DFT results

Compound & Space group & Method & Result \\
\hline
SiCl$_4$ & I-42m, no. 121 & HSE06+D3 & unit cell volume 316.1 Å³; number of formula units Z 2 \\
PaOSeCl & R3m & r2SCAN+rVV10 & unit cell volume (hexagonal axes, Z = 3) 260.9 Å³; volume per atom 21.74 Å³ \\